| formula | symmetry | method | remark | result |
|---|---|---|---|---|
| Mn4Co2SnSi | P-4m2 | DFT-PBEsol | doubtful | unit cell volume 94.30 Å³; number of formula units Z 1 |
| Li2HgSiS3Se | Cm | MACE-MPA-0 (machine-learned potential) | - | unit cell volume 351.8 Å³; number of atoms in the cell 16; volume per atom 21.99 Å³ |
| In2PbGeTe2 | Cm, #8 | rVV10 | - | volume of the unit cell 435.6 Å³; number of formula units Z 2 |
| Sr2MgNiIn6 | P-3m1, #164 | DFT-PBEsol | - | conventional cell volume (Z = 1) 256.0 Å³ |
| Cu3Ag | C2/m, #12 | DFT-r2SCAN | - | cell volume V 207.8 Å³; number of atoms in the cell 16; volume per atom 12.99 Å³ |
| GaAl4P5 | I-4m2, #119 | GFN1-xTB (tight binding) | - | volume of the conventional unit cell (20 atoms) 432.8 Å³ |
| BiTaSe4 | I41/amd, #141 | DFT-PBE | - | volume of the conventional unit cell 1478 Å³; number of atoms in the cell 24 |
| KSbCuO3 | Imm2, #44 | SevenNet-0 (machine-learned potential) | - | unit-cell volume (Z = 2) 169.0 Å³ |
| TaNi5Al4 | P4/mmm, #123 | DFT-HSE06 | - | cell volume V (Z = 1) 121.8 Å³ |
| double perovskite Ba2ZnMoO6 | - | DFT-r2SCAN | - | cell volume V 534.9 Å³; number of formula units Z 4 |
| La2LuZr4S10 | Cm, #8 | DFT-r2SCAN | - | unit cell volume 729.6 Å³; number of atoms in the cell 34 |
| Cs2Mg3S4 | Ibam, #72 | r2SCAN+rVV10 | - | unit cell volume 991.4 Å³; number of atoms in the cell 36 |
| GaAlF6 | Imma, #74 | DFT-r2SCAN | - | unit cell volume 476.8 Å³; number of atoms in the cell 32; volume per atom 14.90 Å³ |
| In2AlP3 | Imm2, #44 | AM05 | - | volume of the conventional unit cell 287.4 Å³; number of atoms in the cell 12 |
| GaAlAs2 | R-3m, #166 | DFT-r2SCAN | - | unit-cell volume (hexagonal axes) 224.0 Å³; number of formula units Z 3 |
| Cs3Au2I | Cmmm, #65 | DFT-r2SCAN | - | volume of the conventional unit cell 514.1 Å³; number of atoms in the cell 12 |